When C36 Co2Ti is calculated with optB86b-vdW, the net magnetic moment is 0.38 μB per formula unit.

We ran HSE12 on MnAu5Al in P4/mmm and found that its magnetic moment per formula unit is 0.00 μB.

When orthorhombic YWO4 (yttrium tungsten oxide) in Cmmm, No. 65 is calculated with r2SCAN+U, the magnetic moment is 0.00 μB/formula unit.

We ran r2SCAN on SmNi2Ge2 in I4/mmm (remark: 4f moments left out) and found that its net moment per formula unit is 0.00 μB.

When monoclinic Ga3S2Se in C2/m, No. 12 is calculated with HSE06+D3, the magnetic moment per formula unit is 0.00 μB.

We ran r2SCAN+rVV10 on c-zirconium(IV) nitride and found that its magnetic moment is 0.00 μB per formula unit.

When monoclinic Nb2V4Co3N3 (niobium vanadium cobalt nitride) in C2/c, No. 15 is calculated with r2SCAN, the magnetic moment is 5.21 μB per formula unit.

We ran r2SCAN on monoclinic GeSc6Te5 in C2/m, No. 12 and found that its magnetic moment is 0.00 μB/formula unit.

When Ba2SrWO6 in Fm-3m is calculated with r2SCAN, the total spin moment is 0.00 μB per formula unit.

We ran LDA on trigonal Mo3SSe7V in P3m1, No. 156 (remark: another spin order may be lower) and found that its total spin moment is 0.82 μB per formula unit.

We ran r2SCAN+rVV10 on YCu2ScTe4 in P3m1 and found that its net moment is 0.00 μB/formula unit.

We ran revTPSS on tetragonal Ge2MnNa2Se6 in I4/mcm, No. 140 (remark: in its own antiferromagnetic order) and found that its total magnetic moment per formula unit is 0.00 μB.

When monoclinic Co3GePtSi in Pm, No. 6 is calculated with LDA (remark: another spin order may be lower), the net moment per formula unit is 1.14 μB.

When cubic intermetallic CrCo4Al3 in Im-3m, No. 229 is calculated with PBE, the total magnetic moment is 3.00 μB/formula unit.

When monoclinic CClY in C2/m, No. 12 is calculated with PBE, the total magnetic moment is 0.00 μB per formula unit.

We ran r2SCAN on Ti2CrIr in Fm-3m and found that its net magnetic moment is 0.85 μB/formula unit.

When orthorhombic Fr4InCrCl8 (francium indium chromium chloride) in Cmmm, No. 65 is calculated with r2SCAN+U, the total spin moment is 0.00 μB per formula unit.

We ran r2SCAN+U on tetragonal Rb2AgPuCl6 (rubidium silver plutonium chloride) in I4/m, No. 87 and found that its magnetic moment is 5.0 μB per formula unit.

When hexagonal Fe2GeSi in P-6m2, No. 187 is calculated with PBEsol (remark: another spin order may be lower), the magnetic moment is 2.26 μB per formula unit.

When delta-MoN in P63mc is calculated with optB86b-vdW, the magnetic moment per formula unit is 0.00 μB.

We ran r2SCAN+D3 on hexagonal intermetallic Y5Sn3 in P6_3/mcm, No. 193 and found that its total magnetization per formula unit is 0.00 Bohr magnetons.

We ran PBE on tetragonal Sm2CdGe2 (samarium cadmium germanide) in P4/mbm, No. 127 (remark: 4f moments left out) and found that its magnetic moment is 0.00 μB/formula unit.

When orthorhombic PS2Tb3 in Immm, No. 71 is calculated with r2SCAN (remark: 4f moments left out), the magnetic moment is 0.00 μB/formula unit.

When NbW9 in P4/mmm is calculated with r2SCAN, the net moment is 0.00 μB/formula unit.